crystal, space group, theory, result
hexagonal CdS, -, r2SCAN meta-GGA, unit cell volume 101.6 Å³; number of formula units Z 2; volume per atom 25.40 Å³
Mg2GeSiO6, P21/c, SevenNet-l3i5+D3(BJ) (machine-learned potential), unit cell volume 174.6 Å³; number of atoms in the cell 20